First-principles data

TiTaCo4Ni2 in Pmm2 by PBEsol+DMFT -> electronic specific heat coefficient 30.088 mJ/(mol K²)
V₂MoS₅Te in P3m1, No. 156, lattice parameters set to W₂MoS₅Te values by PBEsol+DMFT -> electronic specific heat coefficient 40.788 mJ/(mol K²)